Simulation summary

| Compound | Space group | Method | Result |
|---|---|---|---|
| monoclinic C₄H₂₁NO₆ | P2₁/m, #11 | r²SCAN+rVV10 | mean Bader charge on carbon atoms 0.17 e; mean Bader charge on hydrogen atoms 0.39 e; mean Bader charge on oxygen atoms -1.29 e; mean Bader charge on nitrogen atoms -1.12 e |
| tetragonal Cs1 I1 Li2 Te1 | I4mm, #107 | r²SCAN+rVV10 | energy above the convex hull 55 meV per atom; crystal binding energy relative to isolated atoms 2.97 eV/atom; mass density 4.04 g cm⁻³; E_form (SOC) -1.363 eV/atom |
| TlNbO3 | R3m | PBEsol | formation energy -2.1 eV/atom |
| tetragonal Ba2 Hf2 O7 Sr1 | I4/mmm, #139 | rev-vdW-DF2 | calculated direct gap E_g,dir 3.833 eV |